Simulation summary

Task: estimate the r2SCAN result for Fe3Mn2Ge (I41/amd).
Answer: unit cell volume 305.3 Å³ and number of formula units Z 4

Task: estimate the r2SCAN result for InLa2Si2 (Immm).
Answer: unit cell volume 253.5 Å³ and number of formula units Z 2

Q: What does PET-OMat-S (machine-learned potential) give for NiCoFeMn (Pmm2)?
A: The unit cell volume is 42.88 Å³, the number of atoms in the cell is 4 and the volume per atom is 10.72 Å³.

Task: estimate the r2SCAN result for Sn3Cu4Sc3 (P3m1).
Answer: unit cell volume (Z = 1) 183.9 Å³ and volume per atom 18.39 Å³

Task: estimate the rev-vdW-DF2 result for BiCuNCl (R3m).
Answer: unit cell volume (hexagonal axes, Z = 3) 211.8 Å³ and volume per atom 17.65 Å³

Task: estimate the r2SCAN result for BaSiF (R-3m).
Answer: unit cell volume (hexagonal axes, 18 atoms) 413.4 Å³

Q: What does LDA give for HfNbC (P3m1)?
A: The unit cell volume is 43.21 Å³ and the number of formula units Z is 1.

Q: What does PBEsol give for lutetium hexaboride (Pm-3m)?
A: The unit cell volume (7 atoms) is 66.85 Å³.

Q: What does r2SCAN+SOC give for Sn2ZrHfS8 (I-4m2)?
A: The unit cell volume is 568.6 Å³ and the number of formula units Z is 2.

Q: What does PBEsol give for Ru4CrV3 (Im-3m)?
A: The unit cell volume is 209.2 Å³ and the number of formula units Z is 2.

Task: estimate the r2SCAN+rVV10 result for Ta4AlCsTe4 (P4/m).
Answer: unit cell volume (40 atoms) 1192 Å³

Task: estimate the PBEsol result for Au4CuIn (P3m1) (remark: doubtful).
Answer: unit cell volume (Z = 1) 101.7 Å³

Q: What does r2SCAN give for PdCoV6 (Pm-3)?
A: The unit cell volume (Z = 1) is 104.3 Å³.

Q: What does r2SCAN give for Tm4O5Te (P-3m1)?
A: The unit cell volume (Z = 1) is 152.1 Å³ and the volume per atom is 15.21 Å³.

Q: What does r2SCAN give for PtSr2Ba3 (Immm)?
A: The unit cell volume (Z = 2) is 639.2 Å³ and the volume per atom is 53.27 Å³.

Task: estimate the PBE result for Bi12Pd2Ba3 (I4/mmm).
Answer: unit cell volume (Z = 2) 1114 Å³

Task: estimate the r2SCAN result for Cu10K2S7 (C2).
Answer: unit cell volume 660.8 Å³ and number of atoms in the cell 38

Q: What does r2SCAN give for Al2V5C3 (R-3m)?
A: The unit cell volume (hexagonal axes, Z = 3) is 337.7 Å³.

Task: estimate the PET-OMat-S (machine-learned potential) result for LaIn2 (Fd-3m).
Answer: unit cell volume (Z = 8) 668.6 Å³ and volume per atom 27.86 Å³

Q: What does SG4 give for SnY2Ge (Pm)?
A: The unit cell volume is 97.32 Å³, the number of formula units Z is 1 and the volume per atom is 24.33 Å³.

Q: What does SevenNet-0 (machine-learned potential) give for high-pressure rhombohedral KO3Cl?
A: The unit cell volume (hexagonal axes, 15 atoms) is 268.4 Å³.

Q: What does r2SCAN give for Cd2GePbAs4 (Fmm2)?
A: The unit cell volume is 884.3 Å³ and the number of formula units Z is 4.

Q: What does r2SCAN give for silver(I,III) oxide (P21/c)?
A: The unit cell volume is 108.2 Å³, the number of atoms in the cell is 8 and the volume per atom is 13.52 Å³.

Task: estimate the r2SCAN+U result for ZnNi4GeO8 (F-43m).
Answer: unit cell volume 558.9 Å³ and number of atoms in the cell 56

Q: What does TPSS give for Co3Cu (P63/mmc)?
A: The unit cell volume is 86.50 Å³ and the number of atoms in the cell is 8.

Q: What does MACE-MPA-0 (machine-learned potential) give for GaPdY2 (P4/mmm)?
A: The unit cell volume is 90.33 Å³ and the number of atoms in the cell is 4.

Task: estimate the HSE06+D3 result for SnS2 (Fd-3m).
Answer: unit cell volume 1069 Å³ and number of formula units Z 16

Task: estimate the rVV10 result for Mo4S7Te (P3m1).
Answer: unit cell volume (12 atoms) 232.9 Å³

Task: estimate the optB86b-vdW result for KBOC (R3m).
Answer: unit cell volume (hexagonal axes) 780.0 Å³ and number of formula units Z 3

Task: estimate the r2SCAN+rVV10 result for TiTeS (C2/m).
Answer: unit cell volume (Z = 4) 294.0 Å³

Task: estimate the r2SCAN result for Al2WNb3C2 (P3m1).
Answer: unit cell volume (8 atoms) 113.5 Å³

Task: estimate the MACE-MPA-0 (a learned potential that was trained on PBE), at its own relaxed structure and not DFT's result for CuAl2-type iron digermanide.
Answer: unit cell volume (Z = 4) 175.7 Å³